When Rb2Sc2As2S [I4/mmm] is calculated with PET-MAD-S 1.6 (machine-learned potential), the conventional cell volume is 410.1 Å³ and the number of atoms in the cell is 14.
When AlAsO4 [F-43m] is calculated with r2SCAN-L, the conventional cell volume is 480.9 Å³, the number of atoms in the cell is 24 and the volume per atom is 20.04 Å³.